At the HSEsol level, Ag1 Rb2 S4 Ta1 (space group Fddd, no. 70) shows a unit cell volume of 1873 Å³ and a number of formula units Z of 8.
At the GGA-PBEsol level, Cu3 Ni3 V2 (space group Pmmm, no. 47) shows a unit cell volume (Z = 1) of 92.47 Å³.
According to LDA, Hf2AlN (space group Immm) has a unit cell volume of 120.2 Å³ and a number of formula units Z of 2.
According to r²SCAN, antiperovskite Y$_3$AlC has a unit cell volume (Z = 1) of 116.8 Å³.
At the r²SCAN level, Ba5 Sr1 (space group Cmmm, no. 65) shows a unit cell volume of 779.8 Å³ and a number of formula units Z of 2.
According to GGA-PBEsol, B1 Pd6 Y2 (space group R$\bar{3}$m, no. 166) has a unit cell volume (hexagonal axes, Z = 3) of 426.0 Å³.
According to r²SCAN, Al1 As1 In3 N3 (space group P3m1, no. 156) has a unit cell volume of 136.7 Å³, a number of atoms in the cell of 8 and a volume per atom of 17.09 Å³.
According to GGA-PBEsol, Ba4 N2 S2 Sr1 (space group C2/m, no. 12) has a unit cell volume (Z = 2) of 500.9 Å³.
At the MACE-MPA-0 (machine-learned potential) level, Pb2SnTiO6 (space group Pmm2) shows a unit cell volume (10 atoms) of 148.1 Å³.
At the PBE+D3(BJ) level, Bi3 Sb1 Te6 (space group Pm, no. 6) shows a unit cell volume of 331.3 Å³ and a number of formula units Z of 1.
According to OFR2, Ag2Au (space group I4/mmm) has a unit cell volume of 101.2 Å³ and a number of formula units Z of 2.
According to LDA, spinel ZnGa$_2$O$_4$ has a unit cell volume (56 atoms) of 565.0 Å³ and a volume per atom of 10.09 Å³.
At the HSEsol level, D022 NbAl3 (space group I4/mmm) shows a unit cell volume of 123.9 Å³ and a number of atoms in the cell of 8.
According to r2SCAN+rVV10, LiNbCl6 (space group R3) has a unit cell volume (hexagonal axes) of 570.0 Å³, a number of formula units Z of 3 and a volume per atom of 23.75 Å³.
At the r2SCAN+U level, Cu5Zn6V6O26 (space group P-1) shows a unit cell volume (43 atoms) of 499.7 Å³.
At the HSE06 level, bixbyite In$_2$O$_3$ shows a unit cell volume (80 atoms) of 1042 Å³ and a volume per atom of 13.03 Å³.
At the SevenNet-0 (machine-learned potential) level, Ba1 Ni2 O7 Ti2 (space group I4/mmm, no. 139) (remark: not the ground state) shows a unit cell volume of 276.6 Å³ and a number of atoms in the cell of 24.
According to GGA-PBE, Br9 Cs5 Nb2 S4 (space group Immm, no. 71) has a unit cell volume of 1485 Å³, a number of formula units Z of 2 and a volume per atom of 37.12 Å³.
According to GGA-PBE, Ta2NbSi6 (space group C222) has a unit cell volume of 264.2 Å³ and a number of atoms in the cell of 18.
At the GGA-PBEsol level, Al3 Mo2 (space group P4/m, no. 83) shows a unit cell volume of 149.5 Å³, a number of atoms in the cell of 10 and a volume per atom of 14.95 Å³.
According to HSE06, Al1 Ga1 Y1 Zn2 (space group F222, no. 22) has a unit cell volume (20 atoms) of 366.7 Å³.
At the r²SCAN level, Ba6 O18 Sc2 W3 (space group R$\bar{3}$m, no. 166) shows a unit cell volume (hexagonal axes) of 1223 Å³ and a number of formula units Z of 3.
At the PET-OMat-S (machine-learned potential) level, Pt2 Si1 (space group P6$_3$/mmc, no. 194) shows a unit cell volume (Z = 2) of 91.00 Å³.
At the r2SCAN+rVV10 level, SrCrC (space group P4/nmm) shows a unit cell volume of 118.6 Å³, a number of atoms in the cell of 6 and a volume per atom of 19.76 Å³.
According to r²SCAN, H1 K1 O3 Se1 (space group P$\bar{1}$, no. 2) has a unit cell volume of 171.0 Å³ and a number of atoms in the cell of 12.
At the GGA-PBEsol level, La3 O1 Zn1 (space group Pm$\bar{3}$m, no. 221) shows a unit cell volume of 121.1 Å³ and a number of atoms in the cell of 5.
According to PET-OMAD-S (machine-learned potential), Au1 Y2 (space group Pnma, no. 62) has a unit cell volume of 304.5 Å³ and a number of formula units Z of 4.
According to r2SCAN+U, Ir1 O6 W1 (space group R$\bar{3}$, no. 148) has a unit cell volume (hexagonal axes, Z = 3) of 310.8 Å³.
According to r²SCAN, Br6 Cs1 Pd1 Rb1 (space group F$\bar{4}$3m, no. 216) has a unit cell volume (Z = 4) of 1200 Å³.
According to mBEEF, Ga4NPAs2 (space group P-42m) has a unit cell volume (Z = 1) of 151.7 Å³ and a volume per atom of 18.96 Å³.
According to r2SCAN+rVV10, Cl2 Pt4 Se3 (space group Pmmm, no. 47) has a unit cell volume (18 atoms) of 392.9 Å³.
At the r²SCAN level, Ga1 Pd5 Pt6 (space group Immm, no. 71) shows a unit cell volume of 359.5 Å³ and a number of formula units Z of 2.